DFT results

DFT-HSE06 gives LiAgTe2 [Pnma, #62] a calculated least direct gap of 1.32 eV.

r2SCAN+D4 gives (Se6)(NH3)2 [P-1, #2] a calculated least direct gap of 1.88 eV.